When SrMgZn2F8 (space group Cmmm, No. 65) (+1.6% isotropic strain within the (001) plane) is calculated with DFT (PBEsol), the lowest Γ-point phonon frequency excluding acoustic modes (imaginary reported as negative) is 51.44 cm-1, the mean high-frequency relative permittivity is 2.316 and the polarization-averaged long-wavelength refractive index is 1.522.

When BaPdCdGa (space group R3m) (-1% uniaxial strain along [0001]) is calculated with HSE06 hybrid DFT, the lowest Γ-point phonon frequency excluding acoustic modes (imaginary reported as negative) is 61.79 cm-1.

We ran r2SCAN+D3(BJ) on Hf2N2Se (space group P63/mmc, No. 194) and found that its lowest Γ-point phonon frequency excluding acoustic modes (imaginary reported as negative) is 53.28 cm-1, its mean high-frequency relative permittivity is 8.602, its polarization-averaged long-wavelength refractive index is 2.933 and its Δn (n_e − n_o) is 0.108.

When GeSbTe3 (space group P21/m, No. 11) (external pressure of 2 GPa) is calculated with r2SCAN+rVV10, the lowest Γ-point phonon frequency excluding acoustic modes (imaginary reported as negative) is 43.88 cm-1.

When BiAlTe3 (space group P21/m, No. 11) is calculated with PET-OMAD-S (machine-learned potential), the lowest Γ-point phonon frequency excluding acoustic modes (imaginary reported as negative) is 39.57 cm-1, the orientation-averaged phonon thermal conductivity at 300 K is 1.031 W/(m K) and the Tr(κ_L)/3 at 300 K with zero isotopic mass variance is 1.035 W/(m K).

We ran DFT (PBEsol) on CsPbBr3 (cesium lead bromide) (space group Cmcm, No. 63) (+2.4% isotropic strain within the (010) plane) and found that its lowest Γ-point phonon frequency excluding acoustic modes (imaginary reported as negative) is 24.37 cm-1, its mean high-frequency relative permittivity is 4.332 and its polarization-averaged long-wavelength refractive index is 2.081.

We ran r2SCAN meta-GGA on Sr2Y2NaAgSe6 (space group Amm2, No. 38) and found that its lowest Γ-point phonon frequency excluding acoustic modes (imaginary reported as negative) is 31.12 cm-1.

When LaAu2InO4 (space group P-3m1) is calculated with r2SCAN+D3(BJ)-ATM, the lowest Γ-point phonon frequency excluding acoustic modes (imaginary reported as negative) is 18.88 cm-1.